Calculated properties

## amorphous SiO₂/predominantly crystalline HfO₂ with an oxide layer of 75% germanium and 25% strontium
r²SCAN results
remark: a learned potential made the glass
threshold voltage shift ΔV_th: -0.500 V
additional thickness: 2.636 Å
formation energy E_f per cation (crystalline oxide reference): -0.176 eV